Computed values

formula	space group	method	energy of formation [eV/atom]
Sr3Ni2Si3	Cmcm	r²SCAN	-0.42
B₂Cr₂Ni	Immm	r²SCAN	-0.26